Calculated properties

| crystal | symmetry | system | theory | remark | maximum electron drift velocity [10⁷ cm/s] | electric field to reach 90% of the maximum electron drift velocity [kV/cm] | (v$_{peak}$ − v$_d$(2E_peak))/v$_{peak}$ for electrons [%] | v$_{drift}$ (electrons, F = 100 kV/cm) [10⁷ cm/s] | electron ⟨E⟩ at 100 kV/cm [eV] | average electron transit velocity for the first 50 nm traveled in a 100 kV/cm field [10⁷ cm/s] |
|---|---|---|---|---|---|---|---|---|---|---|
| MgBeSi2As4 | I-4 | bands: hse06, direction: fastest, kelvin: 300, field: 100, length: 50, height: 0.01 | ensemble Monte Carlo (on r2SCAN's valleys corrected by HSE06, with an input set by hand) | with an input chosen by hand | 0.76 | 61 | 4 | 0.75 | 0.128 | 0.79 |